First-principles data

crystal, functional, remark, vibrational entropy at 300 K [k_B per atom], zero-point energy [meV/atom]
amorphous Fe0.83Ni0.07B0.1 alloy, DFT-r2SCAN, a learned potential made the glass, 3.31, 42.4
a-Ga0.79Ge0.21O1.605, r²SCAN+rVV10, a learned potential made the glass, 2.27, 73.4
a-Ti0.88La0.12O1.94, r²SCAN+rVV10, a learned potential made the glass, 2.16, 72.5
"a-SiYBOxNy (Si:Y:B = 58:28:14, O:N = 52:48)", r²SCAN+rVV10, a learned potential made the glass, 1.70, 99.2
amorphous Ti51Bi40Nb9 oxide, r²SCAN+rVV10, a learned potential made the glass, 2.63, 64.6
a-Ge0.35Te0.34S0.31, r²SCAN+rVV10, a learned potential made the glass, 4.68, 30.5
a-Al0.75Hf0.15Sr0.1O1.525, r²SCAN+rVV10, a learned potential made the glass, 1.89, 83.4
amorphous Fe67B21W12, DFT-r2SCAN, a learned potential made the glass, 3.14, 48.1
amorphous Mg0.45Fe0.36Zr0.19 alloy, DFT-r2SCAN, a learned potential made the glass; the alloy has partly unmixed, 3.93, 32.8
amorphous Co0.61Fe0.05B0.34 alloy, DFT-r2SCAN, a learned potential made the glass, 2.60, 58.0
"a-C-H (11 at.% H, balance C, density 2.505 g/cm³)", r²SCAN+rVV10, a learned potential made the glass, 0.562, 184
amorphous W0.77Cu0.23 alloy, DFT-r2SCAN, a learned potential made the glass; some cells are partly ordered, 4.45, 27.1